Simulation summary

compound  space group  theory  result
Y₄ZnAl₃ intermetallic  P4/mmm  r²SCAN  EFG tensor eigenvalue V_zz for Zn 1.53 ×10²¹ V/m²; Zn quadrupolar asymmetry parameter η_Q 0.00; magnitude of the Zn quadrupole coupling constant 4.53 MHz; highest ν_NQR(Zn) 1.36 MHz
Co2O(PO4)  C2/c  r²SCAN+U  EFG tensor eigenvalue V_zz for P 1.30 ×10²¹ V/m²; P quadrupolar asymmetry parameter η_Q 0.75
barium strontium uranium oxide (BaSr₂UO₆)  Pc  r²SCAN  EFG tensor eigenvalue V_zz for Ba -9.37 ×10²¹ V/m²; Ba quadrupolar asymmetry parameter η_Q 0.32; magnitude of the Ba quadrupole coupling constant 53.5 MHz; highest ν_NQR(Ba) 27.2 MHz; EFG tensor eigenvalue V_zz for U 11.3 ×10²¹ V/m²; U quadrupolar asymmetry parameter η_Q 0.55
La₅In intermetallic  Cmmm  r²SCAN  EFG tensor eigenvalue V_zz for In -4.52 ×10²¹ V/m²; In quadrupolar asymmetry parameter η_Q 0.70; magnitude of the In quadrupole coupling constant 84.5 MHz; highest ν_NQR(In) 13.5 MHz
Dy3WO6(BO3)  P63  r²SCAN  EFG tensor eigenvalue V_zz for W -26.1 ×10²¹ V/m²; W quadrupolar asymmetry parameter η_Q 0.00; EFG tensor eigenvalue V_zz for B 2.76 ×10²¹ V/m²; B quadrupolar asymmetry parameter η_Q 0.00; magnitude of the B quadrupole coupling constant 2.71 MHz; highest ν_NQR(B) 1.35 MHz
C₇H₆ClN₅Zn  Cc  r²SCAN+rVV10  EFG tensor eigenvalue V_zz for Zn -1.24 ×10²¹ V/m²; Zn quadrupolar asymmetry parameter η_Q 0.26; magnitude of the Zn quadrupole coupling constant 3.65 MHz; highest ν_NQR(Zn) 1.08 MHz; EFG tensor eigenvalue V_zz for Cl 11.9 ×10²¹ V/m²; Cl quadrupolar asymmetry parameter η_Q 0.13
Ra₄TeI₅  Immm  r²SCAN+rVV10  EFG tensor eigenvalue V_zz for Te 7.64 ×10²¹ V/m²; Te quadrupolar asymmetry parameter η_Q 0.74
double perovskite Sm₂CoMnO₆  -  r²SCAN+U  EFG tensor eigenvalue V_zz for Co 10.7 ×10²¹ V/m²; Co quadrupolar asymmetry parameter η_Q 0.24; magnitude of the Co quadrupole coupling constant 108 MHz; highest ν_NQR(Co) 23.1 MHz; EFG tensor eigenvalue V_zz for Mn 0.96 ×10²¹ V/m²; Mn quadrupolar asymmetry parameter η_Q 0.52
strontium nickel germanide (Sr₂Ni₂Ge)  R-3m  r²SCAN+rVV10  EFG tensor eigenvalue V_zz for Sr -4.43 ×10²¹ V/m²; Sr quadrupolar asymmetry parameter η_Q 0.00; magnitude of the Sr quadrupole coupling constant 32.7 MHz; highest ν_NQR(Sr) 5.44 MHz; EFG tensor eigenvalue V_zz for Ni 3.99 ×10²¹ V/m²; Ni quadrupolar asymmetry parameter η_Q 0.00
barium copper silver antimonide (Ba₂CuAg₃Sb₄)  P-4m2  r²SCAN+rVV10  EFG tensor eigenvalue V_zz for Ba 2.56 ×10²¹ V/m²; Ba quadrupolar asymmetry parameter η_Q 0.04; magnitude of the Ba quadrupole coupling constant 14.6 MHz; highest ν_NQR(Ba) 7.31 MHz; EFG tensor eigenvalue V_zz for Cu 0.16 ×10²¹ V/m²; Cu quadrupolar asymmetry parameter η_Q 0.00
Y5Ag4Zn  P4/mmm  r²SCAN  EFG tensor eigenvalue V_zz for Zn 0.36 ×10²¹ V/m²; Zn quadrupolar asymmetry parameter η_Q 0.00; magnitude of the Zn quadrupole coupling constant 1.07 MHz; highest ν_NQR(Zn) 0.320 MHz
thallium niobium vanadium oxide (TlNbV₂O₈)  Pnma  r²SCAN  EFG tensor eigenvalue V_zz for Tl -7.25 ×10²¹ V/m²; Tl quadrupolar asymmetry parameter η_Q 0.65; EFG tensor eigenvalue V_zz for Nb -1.57 ×10²¹ V/m²; Nb quadrupolar asymmetry parameter η_Q 0.71; magnitude of the Nb quadrupole coupling constant 12.2 MHz; highest ν_NQR(Nb) 1.95 MHz
CsCaMnCl6  C2  r²SCAN+U+rVV10  EFG tensor eigenvalue V_zz for Cs -6.03 ×10²¹ V/m²; Cs quadrupolar asymmetry parameter η_Q 0.16; magnitude of the Cs quadrupole coupling constant 0.500 MHz; highest ν_NQR(Cs) 0.107 MHz; EFG tensor eigenvalue V_zz for Ca -1.85 ×10²¹ V/m²; Ca quadrupolar asymmetry parameter η_Q 0.68
Y2Al3Si2  C2/m  r²SCAN  EFG tensor eigenvalue V_zz for Y -2.48 ×10²¹ V/m²; Y quadrupolar asymmetry parameter η_Q 0.69; EFG tensor eigenvalue V_zz for Si 2.02 ×10²¹ V/m²; Si quadrupolar asymmetry parameter η_Q 0.60
Na₃AsSe₄  I-43m  r²SCAN+rVV10  EFG tensor eigenvalue V_zz for Na -0.72 ×10²¹ V/m²; Na quadrupolar asymmetry parameter η_Q 0.00; magnitude of the Na quadrupole coupling constant 1.82 MHz; highest ν_NQR(Na) 0.909 MHz; EFG tensor eigenvalue V_zz for As 0.00 ×10²¹ V/m²; EFG tensor eigenvalue V_zz for Se 52.0 ×10²¹ V/m²
CuAuSe₂S₂  P2₁/m  r²SCAN  EFG tensor eigenvalue V_zz for Cu -1.08 ×10²¹ V/m²; Cu quadrupolar asymmetry parameter η_Q 0.40; magnitude of the Cu quadrupole coupling constant 5.74 MHz; highest ν_NQR(Cu) 2.94 MHz; EFG tensor eigenvalue V_zz for S 18.1 ×10²¹ V/m²; S quadrupolar asymmetry parameter η_Q 0.83
bismuth tantalate  Pnc2  r²SCAN  EFG tensor eigenvalue V_zz for Bi 29.5 ×10²¹ V/m²; Bi quadrupolar asymmetry parameter η_Q 0.55; magnitude of the Bi quadrupole coupling constant 301 MHz; highest ν_NQR(Bi) 48.9 MHz; EFG tensor eigenvalue V_zz for Ta -29.9 ×10²¹ V/m²; Ta quadrupolar asymmetry parameter η_Q 0.69
Sr₃Ca₂Ag intermetallic  P-1  r²SCAN  EFG tensor eigenvalue V_zz for Ag -4.13 ×10²¹ V/m²; Ag quadrupolar asymmetry parameter η_Q 0.19
radium gadolinium silver sulfide (Ra₂GdAg₅S₆)  C2/m  r²SCAN  EFG tensor eigenvalue V_zz for Ra -5.44 ×10²¹ V/m²; Ra quadrupolar asymmetry parameter η_Q 0.86; EFG tensor eigenvalue V_zz for Gd 6.13 ×10²¹ V/m²; Gd quadrupolar asymmetry parameter η_Q 0.48; magnitude of the Gd quadrupole coupling constant 188 MHz; highest ν_NQR(Gd) 97.6 MHz
Sc₂NiAl intermetallic  Pmm2  r²SCAN  EFG tensor eigenvalue V_zz for Ni 2.90 ×10²¹ V/m²; Ni quadrupolar asymmetry parameter η_Q 0.99; magnitude of the Ni quadrupole coupling constant 11.4 MHz; highest ν_NQR(Ni) 6.53 MHz; EFG tensor eigenvalue V_zz for Al 1.16 ×10²¹ V/m²; Al quadrupolar asymmetry parameter η_Q 0.25
LiMnAlO4  Imma  r²SCAN+U  EFG tensor eigenvalue V_zz for Li -0.055 ×10²¹ V/m²; Li quadrupolar asymmetry parameter η_Q 0.69; magnitude of the Li quadrupole coupling constant 0.053 MHz; highest ν_NQR(Li) 0.029 MHz; EFG tensor eigenvalue V_zz for Mn -3.35 ×10²¹ V/m²; Mn quadrupolar asymmetry parameter η_Q 0.48
BaRhOF₄  Pbcm  r²SCAN  EFG tensor eigenvalue V_zz for Ba 2.84 ×10²¹ V/m²; Ba quadrupolar asymmetry parameter η_Q 0.55; magnitude of the Ba quadrupole coupling constant 16.2 MHz; highest ν_NQR(Ba) 8.49 MHz; EFG tensor eigenvalue V_zz for Rh -4.95 ×10²¹ V/m²; Rh quadrupolar asymmetry parameter η_Q 0.55
KFe₃(HPO₄)₂(H₂PO₄)F₂  C2/c  r²SCAN+U  EFG tensor eigenvalue V_zz for K 0.48 ×10²¹ V/m²; K quadrupolar asymmetry parameter η_Q 0.63; magnitude of the K quadrupole coupling constant 0.706 MHz; highest ν_NQR(K) 0.376 MHz; EFG tensor eigenvalue V_zz for F -3.36 ×10²¹ V/m²; F quadrupolar asymmetry parameter η_Q 0.55
lutetium germanide (Lu₅Ge₃)  P6₃/mcm  r²SCAN  EFG tensor eigenvalue V_zz for Ge 7.16 ×10²¹ V/m²; Ge quadrupolar asymmetry parameter η_Q 0.18; magnitude of the Ge quadrupole coupling constant 33.9 MHz; highest ν_NQR(Ge) 5.64 MHz